- CaNb2O6 [P42/mnm]: r²SCAN cell volume V 227.4 Å³, number of formula units Z 2
- Ge2Sn [P4/nmm, #129]: LDA cell volume V 126.5 Å³, number of atoms in the cell 6
- In4AsPSb2 [I-4, #82]: MACE-MPA-0+D3(BJ) (machine-learned potential) volume of the unit cell 488.9 Å³, number of atoms in the cell 16
- NdKTe2 [R-3m, #166]: GGA-PBEsol conventional cell volume (hexagonal axes) 435.6 Å³, number of atoms in the cell 12
- Mg8Te3SSe4 [R-3m, #166]: GGA-PBEsol cell volume (hexagonal axes) 1054 Å³, number of formula units Z 3, volume per atom 21.95 Å³
- ZnCsSb2 [P2_1/c, #14]: r²SCAN unit-cell volume (Z = 4) 614.4 Å³, volume per atom 38.40 Å³
- GdRb3F6 [P-3m1, #164]: r²SCAN+rVV10 unit cell volume (Z = 1) 191.0 Å³
- Ni3VSi2 [P-6m2, #187]: MACE-MPA-0 (machine-learned potential) cell volume V (6 atoms) 69.10 Å³